Calculated properties

Q: What does PET-OMat-S (machine-learned potential) give for LaPRu2Si [I4mm]?
A: The conventional cell volume is 175.3 Å³ and the number of atoms in the cell is 10.

Q: What does HSE06 give for LiRh2In [Fm-3m]?
A: The conventional cell volume (16 atoms) is 234.4 Å³.

Q: What does CHGNet 0.3.0 (machine-learned potential) give for PSb2Y3 [Fmmm]?
A: The conventional cell volume (24 atoms) is 665.9 Å³.

Q: What does PBE give for AlNbO4 [Cmmm]?
A: The conventional cell volume is 127.0 Å³, the number of atoms in the cell is 12 and the volume per atom is 10.58 Å³.

Q: What does r²SCAN give for tin tungstate (SnWO4) [P21/c]?
A: The conventional cell volume (24 atoms) is 351.1 Å³.

Task: estimate the PBE result for Sn2CSi5 [Pm].
Answer: conventional cell volume (8 atoms) 165.8 Å³

Q: What does HSE06 give for Ni2SbZr [P63/mmc]?
A: The conventional cell volume (Z = 2) is 125.1 Å³.

Task: estimate the PBEsol result for Ba2O6SnTi [P4mm].
Answer: conventional cell volume (Z = 1) 135.1 Å³

Q: What does r²SCAN+D4 give for Al2Gd [Fd-3m]?
A: The conventional cell volume is 486.0 Å³ and the number of formula units Z is 8.

Q: What does PBEsol give for gamma-tungsten trioxide?
A: The conventional cell volume is 439.9 Å³ and the number of atoms in the cell is 32.

Q: What does HSE06 give for tricopper arsenide (Cu3As) [Pm-3m]?
A: The conventional cell volume (4 atoms) is 96.92 Å³.

Task: estimate the r²SCAN result for MnSi6V2 [C222].
Answer: conventional cell volume (Z = 2) 217.8 Å³ and volume per atom 12.10 Å³